{"compound": "calcium ruthenium germanide CaRuGe₃", "space_group": "No. 107", "method": "r2SCAN", "nearest-neighbour Ru–Ge distance [angstrom]": 2.35, "nearest-neighbour Ca–Ge distance [angstrom]": 3.21}
{"compound": "lanthanum palladium telluride LaPd₆Te₂", "space_group": "No. 107", "method": "r2SCAN", "hyperbolic window width [eV]": 0.00, "mean interband ε″ (800–2500 nm)": 26}